First-principles data

Hf7O16Sr2 (R-3); r2SCAN; unit-cell volume (hexagonal axes): 939.0 Å³; number of atoms in the cell: 75
periclase (magnesia); PBE; cell volume V (8 atoms): 76.60 Å³; volume per atom: 9.575 Å³
Ga2BP3 (P3m1); r2SCAN; volume of the conventional unit cell (6 atoms): 105.8 Å³
CuGaW2O6 (R3); MS-PBEl; unit-cell volume (hexagonal axes): 319.9 Å³; number of formula units Z: 3; volume per atom: 10.66 Å³
CaCuSb (P4/nmm); r2SCAN; cell volume V (6 atoms): 137.3 Å³
CO8Sn3 (Cmmm); PBEsol; unit cell volume (24 atoms): 254.8 Å³
Co2MnO6 (Cmce); r2SCAN+U+rVV10; unit cell volume (Z = 4): 367.9 Å³; volume per atom: 10.22 Å³
Pd5SnY (P4/mmm); HSE06; conventional cell volume (7 atoms): 125.8 Å³
BaSiSr (F-43m); r2SCAN; unit cell volume: 481.6 Å³; number of atoms in the cell: 12
Sr2Cu3InSn4 (P-4m2); r2SCAN; volume of the conventional unit cell: 235.5 Å³; number of formula units Z: 1; volume per atom: 23.55 Å³
LuNbO6Sr2 (C2/m); MACE-MPA-0 (machine-learned potential); conventional cell volume (Z = 2): 283.9 Å³; volume per atom: 14.19 Å³
AgAuSc (I4mm); PET-MAD-S 1.6 (machine-learned potential); volume of the unit cell: 110.8 Å³; number of atoms in the cell: 6
BaGa6Mg2 (Immm); PET-OMat-S (machine-learned potential); cell volume V: 409.9 Å³; number of formula units Z: 2; volume per atom: 22.77 Å³
Bi2GeO5 (Cmc2_1); HSE06; unit-cell volume: 475.8 Å³; number of atoms in the cell: 32
GeV7 (I4/mmm); PBEsol; volume of the unit cell (Z = 2): 208.9 Å³
AgCo4Nb3 (C2/m); PET-OMat-S (machine-learned potential); volume of the conventional unit cell (16 atoms): 229.2 Å³
SrRu3O6 (C2/m); r2SCAN; unit cell volume (20 atoms): 270.2 Å³
O9Pb3Ti2Zr (P-3m1); MACE-MPA-0 (machine-learned potential); volume of the conventional unit cell: 202.3 Å³; number of atoms in the cell: 15; volume per atom: 13.49 Å³
Au4Ca3Li4Y (Cm); r2SCAN; volume of the unit cell: 518.0 Å³; number of atoms in the cell: 24
Br3N2Rb4 (C2/c); r2SCAN+rVV10; cell volume V: 1247 Å³; number of formula units Z: 4
Ag3VO4 (I-42m); PET-MAD-S 1.6 (machine-learned potential); volume of the conventional unit cell (Z = 2): 243.4 Å³
MgPd2As (Fm-3m); LDA; conventional cell volume (16 atoms): 239.9 Å³
BaRb2Se4Sn2 (C2/m); r2SCAN; cell volume (18 atoms): 626.1 Å³
Ir3Ru (Pmmm); optB86b-vdW; conventional cell volume: 56.62 Å³; number of formula units Z: 1